DFT results

With r²SCAN, we obtain for LaNi (space group Cmcm) an enthalpy of formation of -0.3 eV per atom. When it is measured, the formation enthalpy is -49.6 kJ/mol (298 K, high temperature calorimetry).

Calculations on In₂IrO₆ (space group P312) with r²SCAN yield a calculated smallest direct gap of 0.24 eV.

Calculations on C₄H₆FKN₂O₆S (space group P1̄) with r2SCAN+rVV10 yield a shear modulus of 8.9 GPa, a modulus of elasticity of 23.6 GPa, a Poisson ratio of 0.33, a density of 2.11 g cm⁻³, a K of 22.2 GPa and an AU of 3.8.

Calculations on CaPdCu (space group Pnma) with r²SCAN yield a magnetic moment of 0.0 Bohr magnetons per atom.

With r²SCAN, we obtain for a (011)-oriented surface of Cu₁₅Mg₈GaSi₈Se₂₄S₈ (space group P1) a surface energy per unit area of 0.5 J/m^2.

Calculations on conduction electrons in C₂H₆Ag₂N₁₂ (space group C2/c) with r2SCAN + spin-orbit coupling (remark: The undoped crystal's own electrons and holes change the coefficient by 10 μV/K or more up to 10¹⁹ per cm³ at 600 K and up to 10²⁰ at 900 K, and the second set's often at heavier doping and lower temperature too. Those values, of which some even have their sign reversed, hang on the gap, and on giving electrons and holes the same relaxation time. r2SCAN usually makes a gap too narrow. HSE06 gives these bands a gap of 1.70 eV; The electrons are so heavy that they may hop rather than move in bands, which the calculation assumes) yield a S at carrier concentration 1e+18 cm⁻³ and T = 300 K of -738 μV K⁻¹, a S at carrier concentration 1e+19 cm⁻³ and T = 300 K of -540 μV K⁻¹, a S at carrier concentration 1e+20 cm⁻³ and T = 300 K of -341 μV K⁻¹ and a S at carrier concentration 1e+21 cm⁻³ and T = 300 K of -139 μV K⁻¹.

Calculations on a (131)-oriented surface of Bi₂TeO₆ (space group Cmce) with r²SCAN yield a surface IP of 6.8 eV.

Calculations on LaAl₃ (space group P6₃/mmc) with r²SCAN yield an imaginary part of the dielectric constant due to interband transitions at 0.5 eV of 125, an imaginary part of the dielectric constant due to interband transitions at 0.75 eV of 73, an imaginary part of the dielectric constant due to interband transitions at 1 eV of 56, an imaginary part of the dielectric constant due to interband transitions at 1.25 eV of 53, an imaginary part of the dielectric constant due to interband transitions at 1.5 eV of 40 and an imaginary part of the dielectric constant due to interband transitions at 2 eV of 25.

Calculations on Al incorporated on the Mg sublattice (Al_Mg) in SrMgP₃O₂N₅ (space group P2₁/c) with HSE (remark: further charges may be stable) yield a (+/0) defect level above the top of the valence band of 4.90 eV, a (+/0) defect level below the bottom of the conduction band of 0.72 eV, a (0/−) defect level above the top of the valence band of 4.98 eV and a (0/−) defect level below the bottom of the conduction band of 0.63 eV.

Calculations on Ni₃Pt₃Sn₂ (space group Pmmm) with r²SCAN yield a plasma energy ħω_p of 1.53 eV, a root-mean-square Fermi velocity of 2.03 ×10⁵ m/s, a bulk resistivity × electron mean free path of 50.1 ×10⁻¹⁶ Ω m², a ħω_p,min of 1.45 eV, a maximum Drude plasma frequency of 1.63 eV and a ρλ along the most favorable axis of 43.6 ×10⁻¹⁶ Ω m².

With r²SCAN, we obtain for the (015) surface of MoMn2B4 (space group Immm) a surface energy per unit area of 2.2 J/m^2.

Calculations on CaP3O9 (space group C2221) with r²SCAN yield an average Bader volume of Ca of 11.9 Å3, an average Bader volume of P of 2.9 Å3 and an average Bader volume of O of 16.5 Å3.

Calculations on Ba₂SrRhSe₆ (space group Fm3̄m) with r²SCAN yield an enthalpy of formation of -1.2 eV per atom.

Calculations on α-DyAl₃ with r²SCAN yield an average Bader volume of Dy of 17.3 Å3 and an average Bader volume of Al of 19.7 Å3.

Calculations on CaC₂N₂Se₂ (space group C2/c) with r²SCAN yield a lowest ω_opt(Γ) (< 0 if imaginary) of 51.10 1/cm.

With r²SCAN, we obtain for PdPtIn (space group C2/m) a shear modulus of 52.5 GPa, a modulus of elasticity of 143 GPa, a Poisson ratio of 0.36, a density of 13.9 g cm⁻³, a K of 169 GPa and an AU of 0.69.